DFT results

At the r²SCAN+rVV10 level, Nb4P2S21 (C2) shows an average net Bader charge per Nb atom of 1.71 e, an average net Bader charge per P atom of 1.58 e and an average net Bader charge per S atom of -0.48 e.
At the r²SCAN with HSE06 band edges level, N<sub>O</sub> in titanite (CaTiSiO<sub>5</sub>) (C2/c, monoclinic) (Wyckoff position 8f (0.1, 0.21, 0.62)) (remark: further charges may be stable) shows an unpaired electron count at charge +3 of 0.00, an unpaired electron count at charge +2 of 1 and an unpaired electron count at charge -1 of 0.00.
According to r²SCAN0, ordered Mg<sub>0.25</sub>Cd<sub>0.75</sub>Te (R3m, rhombohedral) has a calculated minimum vertical band gap of 2.770 eV.
At the r2SCAN meta-GGA level, ordered Mg<sub>0.5</sub>Cd<sub>0.5</sub>S (P3m1, trigonal) shows a ∂E<sub>g</sub>/∂p of 34.9 meV/GPa, a calculated derivative of the band gap with respect to ln V of -1.96 eV, a calculated change in the smallest direct energy gap per unit volumetric strain of -1.96 eV and a bulk modulus of elasticity of 56.1 GPa.
At the r2SCAN meta-GGA level, Sc<sub>2</sub>HfNbN<sub>4</sub> (P2/m, monoclinic) shows a product of resistivity and electron mean free path along the least favourable axis of 13.9 ×10⁻¹⁶ Ω m².
According to r²SCAN+SOC, electrons in NdCuOTe (P4/nmm) has a Seebeck coefficient α for a doping density of 1e+18/cm³ at 600 K of -707 μV/K, a Seebeck coefficient α for a doping density of 1e+19/cm³ at 600 K of -509 μV/K, a Seebeck coefficient α for a doping density of 1e+20/cm³ at 600 K of -312 μV/K and a Seebeck coefficient α for a doping density of 1e+21/cm³ at 600 K of -130 μV/K.
According to r2SCAN meta-GGA, BaMn2P2 (I4/mmm) has a pressure dependence ∂ν<sub>i</sub>/∂P of the highest-frequency vibration of 6.1 cm-1/GPa, a −d ln ω<sub>max</sub>/d ln V of 1.07, a lowest Grüneisen parameter among modes from 50 cm-1 upward of 0.6 and a bulk modulus of 55 GPa.
According to r2SCAN meta-GGA, LaPtO<sub>3</sub> (Pbcm, orthorhombic) (evaluated at temperature T = 600 K) has an a-axis lattice thermal conductivity of a single 100 nm grain of 1.4 W m-1 K-1, a lattice thermal conductivity κ<sub>L</sub> of an individual 100 nm crystallite along the b axis of 1.8 W m-1 K-1 and a lattice contribution to the thermal conductivity along c within one grain of size 100 nm of 2.9 W m-1 K-1.
According to r2SCAN meta-GGA, ordered Sn<sub>0.7</sub>Ge<sub>0.3</sub> (C2/m, monoclinic) has an E<sub>form</sub> of 0.03 eV per atom.
At the r2SCAN meta-GGA level, K<sub>2</sub>HgCdF<sub>6</sub> (P2<sub>1</sub>/c, monoclinic) shows an energy above the convex hull of 4 meV per atom, an E<sub>coh</sub> of 3.29 eV per atom, a crystal density of 5.03 g cm⁻³ and an E<sub>form</sub> (SOC) of -2.431 eV per atom.
According to HSE06 hybrid DFT, IrSbP (P2<sub>1</sub>/c, monoclinic) has a calculated minimum direct energy gap of 1.51 eV and a calculated band gap including spin-orbit coupling of 1.41 eV.
At the r2SCAN meta-GGA level, Ag2CuAlSe4 (I-4) shows an elastic tensor component C<sub>11</sub> of 67.7 GPa, an elastic tensor component C<sub>12</sub> of 64.4 GPa, an elastic tensor component C<sub>13</sub> of 56.5 GPa, an elastic tensor component C<sub>33</sub> of 66.5 GPa, an elastic tensor component C<sub>44</sub> of 12.8 GPa and an elastic tensor component C<sub>66</sub> of 18.2 GPa.
According to rev-vdW-DF2, In<sub>5</sub>SbTe<sub>9</sub> (P31m, trigonal) has a calculated bandgap energy of 0.00 eV.
According to r2SCAN meta-GGA, the (H<sub>i</sub>–O<sub>i</sub>) defect complex in β-Ga<sub>2</sub>O<sub>3</sub> (remark: the host may rearrange around H_i–O_i(0)) has a metastable E(+1/0) - E<sub>VBM</sub> of 2.02 eV and a metastable E(0/−1) - E<sub>VBM</sub> of 1.25 eV.
According to r²SCAN shifted to the HSE06 gap, PdRuF<sub>6</sub> (P-31c, trigonal) has a calculated offset of the absorption onset above the band gap of 0.07 eV, a direct absorption edge (α = 10 μm⁻¹) of 2.41 eV, a 589 nm absorption coefficient due to k-conserving transitions of 0.00 per μm and a photovoltaic efficiency limit of a 0.5 μm film from direct optical transitions of 14.7 %.
According to r²SCAN+U, MnCr(PO<sub>4</sub>)<sub>2</sub> (P2<sub>1</sub>/m, monoclinic) (evaluated at temperature T = 300 K) has an a-axis lattice thermal conductivity of a single 100 nm grain of 6.1 W m-1 K-1, a lattice thermal conductivity κ<sub>L</sub> of an individual 100 nm crystallite along the b axis of 6.4 W m-1 K-1 and a lattice contribution to the thermal conductivity along c within one grain of size 100 nm of 5.5 W m-1 K-1.